{"compound": "C10H10Cd2N4O10", "space_group": "P21/c", "method": "r2SCAN+rVV10", "exfoliation energy without relaxing the layer [meV/Å²]": 67.5, "layer spacing in the crystal [Å]": 6.89, "shortest contact between layers [Å]": 1.79}
{"compound": "In2ZrI4Cl2", "space_group": "C2/m", "method": "r2SCAN+rVV10", "exfoliation energy without relaxing the layer [meV/Å²]": 16.1, "layer spacing in the crystal [Å]": 6.24, "shortest contact between layers [Å]": 3.55}